First-principles data

formula, symmetry, theory, volume of the unit cell (Z = 2) [Å³]
Al2NP, Pmc21, r2SCAN, 117.6